Zr3RhZn2 [P4/mmm, no. 123]
functional: r2SCAN
unscreened plasma frequency: 3.38 eV
rms band velocity at the Fermi level: 4.13 ×10⁵ m/s
product of resistivity and mean free path: 18.5 ×10⁻¹⁶ Ω m²
ħω_p,min: 2.83 eV
maximum Drude plasma frequency: 3.63 eV
resistivity scaling figure of merit ρλ for the best axis: 16.4 ×10⁻¹⁶ Ω m²

Y3.75Zr1.25Ge3 [P63/mcm], random alloy
functional: r2SCAN
V/N: 24 Å³/atom

orthorhombic WP2, magnesium atom occupying a tungsten lattice site (MgW), on 1 of 12 sublattice sites
functional: r2SCAN+SOC
density of states within about 0.4 eV of the Fermi energy: 0.210 states/eV per atom

Lu4ScGa5 [P4/mmm, no. 123]
functional: PET-OMat-S (machine-learned potential)
V/N: 21 Å³/atom

MgGa7 [Fm-3m]
functional: r2SCAN
DOS at EF: 0.37 per eV per atom

Cs3CrO8 [I-42m, no. 121]
functional: LDA+U
magnetic moment: 0.1 μ_B/atom

Ag(IO3)2 [P21]
functional: r2SCAN
formation energy from the elements: -0.2 eV atom⁻¹

Pr3Si2S8Cl [C2/c, no. 15]
functional: r2SCAN
formation energy from the elements: -1.8 eV atom⁻¹

Mg5CdO6 [C2/m], holes
functional: r2SCAN + SOC
maximum PF/τ at 300 K: 7.3 ×10¹⁰ W/(m K² s)
maximum PF/τ at 600 K: 20 ×10¹⁰ W/(m K² s)
maximum PF/τ at 900 K: 33 ×10¹⁰ W/(m K² s)

MnPdTiSe4 [Cm, no. 8]
functional: r2SCAN
principal component of the electric field gradient at the manganese site: -0.89 ×10²¹ V/m²
asymmetry parameter η of the Mn EFG tensor: 0.06
unsigned quadrupole coupling constant (QCC) of Mn: 7.06 MHz
frequency of the uppermost Mn NQR line: 2.12 MHz
principal component of the electric field gradient at the titanium site: -2.71 ×10²¹ V/m²
asymmetry parameter η of the Ti EFG tensor: 0.15

ZnIn6Bi [C2/m]
functional: r2SCAN
ħω_p (intraband, unscreened): 7.46 eV
unscreened plasma energy (minimum over polarisation directions): 6.99 eV
energy of the lowest-lying plasmon: 11.10 eV
−ε1/ε2 at 633 nm: 1.4
fraction of incident sunlight absorbed by an opaque specimen: 15 %
VLT (10 nm film): 12 %

CuAl4 [C2/m, no. 12]
functional: LDA
remark: doubtful: it includes the strain energy of another functional's geometry
formation energy from the elements: 0.0 eV atom⁻¹

CaAuIn3 [I4mm, no. 107]
functional: r2SCAN
Ca 3d partial density of states at the Fermi level per eV per Ca atom: 0.22
Au 5d partial density of states at the Fermi level per eV per Au atom: 0.054
In 5s partial density of states at the Fermi level per eV per In atom: 0.039
In 5p partial density of states at the Fermi level per eV per In atom: 0.30

BiSbTe3 [P21/m, no. 11], negative charge carriers (e⁻)
functional: HSE06 + SOC
300 K Seebeck coefficient when doped to 1e+18 carriers per cubic centimeter: -476 μV/K
300 K Seebeck coefficient when doped to 1e+19 carriers per cubic centimeter: -282 μV/K
300 K Seebeck coefficient when doped to 1e+20 carriers per cubic centimeter: -99 μV/K
300 K Seebeck coefficient when doped to 1e+21 carriers per cubic centimeter: -18 μV/K

ZnPtF6 [R-3, no. 148], cobalt atom occupying a zinc lattice site (CoZn)
functional: r2SCAN with HSE06 band edges
remark: further charges may be stable
number of unpaired electrons per defect of charge +1: 4
number of unpaired electrons per defect of charge 0: 3

PdSn2 [Fm-3m, no. 225], uniaxially strained by +1.5% along [001]
functional: PET-OMAD-S (machine-learned potential)
softest optical mode frequency at q = 0 (negative if unstable): 121.5 cm-1

ThGeO4 [I41/amd, no. 141]
functional: r2SCAN
nearest-neighbour Ge–O distance: 1.76 Å
nearest-neighbour Th–O distance: 2.36 Å

CaYCu3 [Cmcm, no. 63]
functional: r2SCAN
hyperbolic window width: 0.00 eV
average interband dielectric loss factor ε″ over the 800–2500 nm band: 41

PtIn2I8 [C2/m, no. 12]
functional: r2SCAN+rVV10
V/N: 42 Å³/atom

SnPTe3 [R-3]
functional: rev-vdW-DF2
ρ: 5.663 g/cm^3
mean NN distance: 2.671 Å
unit-cell parameter a: 7.154 Å
length of lattice vector c: 21.14 Å
average distance from the P site to its 6 nearest neighbors: 2.977 Å
experimental value: SnPTe3 (phase not stated): density = 6.18 g/cm³

PbHg4S5 [I-4m2, no. 119]
functional: HSE06
V/N: 28 Å³/atom

Ta2Ru5B2P [P4/mbm, no. 127]
functional: r2SCAN
optical reflectivity R at 450 nm: 52 %
optical reflectivity R at 550 nm: 52 %
optical reflectivity R at 633 nm: 52 %
optical reflectivity R at 650 nm: 52 %

G-phase Ta6Fe16Si7 [Fm-3m, no. 225]
functional: r2SCAN
V/N: 12 Å³/atom

La4Ge2Sb [I-42d, no. 122]
functional: r2SCAN
La 5d partial density of states at the Fermi level per eV per La atom: 1.22
La 4f partial density of states at the Fermi level per eV per La atom: 0.094
Ge 4s partial density of states at the Fermi level per eV per Ge atom: 0.009
Ge 4p partial density of states at the Fermi level per eV per Ge atom: 0.14
Sb 5s partial density of states at the Fermi level per eV per Sb atom: 0.009
Sb 5p partial density of states at the Fermi level per eV per Sb atom: 0.091